compound & space group & case & theory & result \\
\hline
BaMg2O3 & C2/m & (110) surface & r²SCAN & surface energy 0.8 J/m² \\
CeIr2 & Fd-3m & - & rev-vdW-DF2 & formation energy -0.8 eV per atom \\